DFT results

Li2PbSe2 [P-3m1]
functional: DFT (PBEsol)
conventional cell volume: 111.4 Å³
number of formula units Z: 1
volume per atom: 22.28 Å³

Hf7Ti5N16 [Pm]
functional: HSE06 hybrid DFT
conventional cell volume: 312.4 Å³
number of formula units Z: 1

Sr$_2$IrO$_3$ [Immm]
functional: r2SCAN+D3(BJ)
conventional cell volume (12 atoms): 179.4 Å³

Cs$_2$Ni$_2$PdSe$_4$ [C2/m]
functional: SevenNet-0 (machine-learned potential)
conventional cell volume: 513.2 Å³
number of formula units Z: 2
volume per atom: 28.51 Å³

β-nickel monoaluminide
functional: DFT (PBEsol)
conventional cell volume (Z = 1): 23.46 Å³
volume per atom: 11.73 Å³

cubic iron germanide
functional: DFT (PBEsol)
conventional cell volume (Z = 4): 97.12 Å³
volume per atom: 12.14 Å³

Ni$_3$Sn [I4/mmm]
functional: r2SCAN+rVV10
conventional cell volume (8 atoms): 99.42 Å³
volume per atom: 12.43 Å³

BaAgAsS4 [I-4]
functional: DFT (PBEsol)
remark: doubtful: it relaxed to a cell whose proportions differ from the given one's by over 8%
conventional cell volume (Z = 2): 404.0 Å³

Hf2GaC [R-3m]
functional: PET-MAD-S 1.6 (machine-learned potential)
conventional cell volume (hexagonal axes): 194.5 Å³
number of formula units Z: 3
volume per atom: 16.21 Å³

In$_4$ScYAs$_5$N [P3m1]
functional: PET-OMat-S (machine-learned potential)
conventional cell volume: 333.5 Å³
number of formula units Z: 1

CsNaTe [P-6m2]
functional: HSE06 hybrid DFT
conventional cell volume (Z = 1): 130.3 Å³

L21 HfCo$_2$Ga
functional: SOGGA
conventional cell volume (Z = 4): 208.0 Å³
volume per atom: 13.00 Å³

PdNiSi$_2$ [Pmn2$_1$]
functional: DFT (PBEsol)
conventional cell volume: 106.0 Å³
number of formula units Z: 2

YZnAsO [P4/nmm]
functional: PET-MAD-S 1.6 (machine-learned potential)
conventional cell volume (Z = 2): 138.1 Å³
volume per atom: 17.26 Å³

PtCo4Ni3 [Pmm2]
functional: PET-OMat-S (machine-learned potential)
conventional cell volume (8 atoms): 92.01 Å³

LiScTe$_2$ [R-3m]
functional: DFT (PBEsol)
conventional cell volume (hexagonal axes, 12 atoms): 299.1 Å³

Th$_3$Rh$_2$SnSb$_2$ [P3m1]
functional: r2SCAN meta-GGA
conventional cell volume: 219.4 Å³
number of atoms in the cell: 8
volume per atom: 27.43 Å³

Sr4O3 [R-3m]
functional: r2SCAN meta-GGA
conventional cell volume (hexagonal axes): 445.8 Å³
number of formula units Z: 3

RbF [Fm-3m]
functional: DFT-LDA
conventional cell volume: 163.4 Å³
number of formula units Z: 4

Rb2CaSn2Se4 [C2/m]
functional: r2SCAN meta-GGA
conventional cell volume (Z = 2): 580.1 Å³
volume per atom: 32.23 Å³

Rb$_2$NiCl$_5$ [I4mm]
functional: DFT-LDA
conventional cell volume: 412.2 Å³
number of formula units Z: 2

LaZnAl [Imm2]
functional: r2SCAN meta-GGA
conventional cell volume (12 atoms): 276.1 Å³
volume per atom: 23.00 Å³

CuPt-ordered In$_2$SbAs [R3m]
functional: DFT (PBEsol)
conventional cell volume (hexagonal axes): 375.8 Å³
number of formula units Z: 3

TaRe [Pm-3m]
functional: r2SCAN meta-GGA
conventional cell volume (2 atoms): 32.36 Å³

pentavanadium octasulfide [C2/m]
functional: r2SCAN meta-GGA
conventional cell volume: 452.1 Å³
number of atoms in the cell: 26
volume per atom: 17.39 Å³

MnGeAs2 [I-42d]
functional: r2SCAN meta-GGA
conventional cell volume: 375.2 Å³
number of formula units Z: 4

Co$_2$Sc$_2$O$_7$ [I4$_1$/a]
functional: r2SCAN+U
conventional cell volume (Z = 4): 426.4 Å³

Ru$_3$Pt [Pm-3m]
functional: DFT-LDA
conventional cell volume: 53.67 Å³
number of atoms in the cell: 4

Mg$_2$LaTaO$_6$ [R-3]
functional: r2SCAN meta-GGA
conventional cell volume (hexagonal axes): 385.2 Å³
number of formula units Z: 3

MgZn3S2Se2 [Pm]
functional: r2SCAN meta-GGA
conventional cell volume (8 atoms): 175.6 Å³
volume per atom: 21.95 Å³

Pt2ZnIn [I4/mmm]
functional: r2SCAN meta-GGA
conventional cell volume (Z = 2): 127.0 Å³

ε-titanium dihydride
functional: DFT (PBE)
conventional cell volume: 43.08 Å³
number of atoms in the cell: 6